Computed values

Sr3WO6 (P2_1/c, no. 14) (temperature: 300) was studied in r²SCAN+U, where its κph ∥ c (300 K, BTE, r2SCAN with Hubbard U) equals 1.94 W m-1 K-1.